Simulation summary

rhombohedral La₅BiAs₄ [No. 166]; r²SCAN+rVV10; energy above hull 14 meV/atom; cohesive energy 5.31 eV/atom; states at Fermi level 0.12 per eV per atom; unenhanced Sommerfeld coefficient 2.9 mJ/(mol K²); density 6.51 g/cm³; formation energy with spin-orbit coupling -1.719 eV/atom
Zr3Cr2Mn7 [R-3m]; r2SCAN meta-GGA; energy above hull 101 meV/atom; cohesive energy 3.91 eV/atom; states at Fermi level 0.73 per eV per atom; unenhanced Sommerfeld coefficient 20.5 mJ/(mol K²); density 6.56 g/cm³
K2HfOsO6 [Fm-3m]; r2SCAN meta-GGA; energy above hull 0.0 meV/atom; cohesive energy 5.57 eV/atom; states at Fermi level 0.33 per eV per atom; unenhanced Sommerfeld coefficient 7.8 mJ/(mol K²); density 7.09 g/cm³; formation energy with spin-orbit coupling -2.249 eV/atom
Ba4Au3Br [Cmmm]; r2SCAN meta-GGA; energy above hull 14 meV/atom; cohesive energy 3.53 eV/atom; states at Fermi level 0.31 per eV per atom; unenhanced Sommerfeld coefficient 5.84 mJ/(mol K²); density 6.70 g/cm³; formation energy with spin-orbit coupling -1.056 eV/atom
tetragonal Fe₄RuIr₅ [No. 123]; r2SCAN meta-GGA; energy above hull 27 meV/atom; cohesive energy 6.20 eV/atom; states at Fermi level 0.60 per eV per atom; unenhanced Sommerfeld coefficient 14.2 mJ/(mol K²); density 15.96 g/cm³; formation energy with spin-orbit coupling -0.143 eV/atom
monoclinic Ag₄MgPd₃O₈ [No. 12]; r2SCAN meta-GGA; energy above hull 0.0 meV/atom; cohesive energy 3.74 eV/atom; states at Fermi level 0.27 per eV per atom; unenhanced Sommerfeld coefficient 10.2 mJ/(mol K²); density 7.22 g/cm³
hexagonal Sc₃CoRuGa₄ [No. 174]; r2SCAN meta-GGA; energy above hull 27 meV/atom; cohesive energy 4.45 eV/atom; states at Fermi level 0.48 per eV per atom; unenhanced Sommerfeld coefficient 10.17 mJ/(mol K²); density 6.47 g/cm³
Hf2ZrZnN [Cmcm]; r2SCAN meta-GGA; energy above hull 3 meV/atom; cohesive energy 5.92 eV/atom; states at Fermi level 0.68 per eV per atom; unenhanced Sommerfeld coefficient 8.00 mJ/(mol K²); density 10.59 g/cm³; formation energy with spin-orbit coupling -0.987 eV/atom
tetragonal Au₅Zn₄Ga [No. 123]; r2SCAN meta-GGA; energy above hull 53 meV/atom; cohesive energy 2.76 eV/atom; states at Fermi level 0.22 per eV per atom; unenhanced Sommerfeld coefficient 5.3 mJ/(mol K²); density 13.73 g/cm³; formation energy with spin-orbit coupling -0.181 eV/atom
monoclinic La₃Au₃Zn₈ [No. 12]; r2SCAN meta-GGA; energy above hull 14 meV/atom; cohesive energy 2.94 eV/atom; states at Fermi level 0.48 per eV per atom; unenhanced Sommerfeld coefficient 16.0 mJ/(mol K²); density 9.22 g/cm³; formation energy with spin-orbit coupling -0.539 eV/atom
orthorhombic LaSn₄ [No. 74]; r2SCAN meta-GGA; energy above hull 61 meV/atom; cohesive energy 3.78 eV/atom; states at Fermi level 0.41 per eV per atom; unenhanced Sommerfeld coefficient 4.90 mJ/(mol K²); density 7.25 g/cm³; formation energy with spin-orbit coupling -0.388 eV/atom
BaAgS2 [P4/mmm]; r²SCAN+rVV10; energy above hull 58 meV/atom; cohesive energy 4.13 eV/atom; states at Fermi level 0.26 per eV per atom; unenhanced Sommerfeld coefficient 2.44 mJ/(mol K²); density 5.00 g/cm³
triclinic Zn₂Ga₅Al₂ [No. 2]; r2SCAN meta-GGA; energy above hull 101 meV/atom; cohesive energy 2.60 eV/atom; states at Fermi level 0.34 per eV per atom; unenhanced Sommerfeld coefficient 7.20 mJ/(mol K²); density 5.64 g/cm³
orthorhombic Sr₄Ru₃O₁₂ [No. 31]; r2SCAN meta-GGA; energy above hull 12 meV/atom; cohesive energy 5.22 eV/atom; states at Fermi level 0.28 per eV per atom; unenhanced Sommerfeld coefficient 12.5 mJ/(mol K²); density 5.79 g/cm³
Mn11Pd21 [P4/mmm]; r2SCAN meta-GGA; energy above hull 22 meV/atom; cohesive energy 4.24 eV/atom; states at Fermi level 0.45 per eV per atom; unenhanced Sommerfeld coefficient 33.9 mJ/(mol K²); density 9.92 g/cm³
monoclinic BaGa₂As [No. 8]; r²SCAN+rVV10; energy above hull 98 meV/atom; cohesive energy 3.54 eV/atom; states at Fermi level 0.07 per eV per atom; unenhanced Sommerfeld coefficient 0.68 mJ/(mol K²); density 5.81 g/cm³